cubic NaFe5O8 in No. 212, transition: Curie; HSE06 fit to orders; mean-field estimate of the Curie point from Jij fitted to HSE06 spin-configuration energies 1003 K; Weiss temperature θ from exchange constants fitted to HSE06 spin-configuration energies -996 K; magnon band width W_mag (HSE06 fit to spin configurations) 123 meV; spin-wave stiffness D from HSE06 energy mapping 925 meV Å²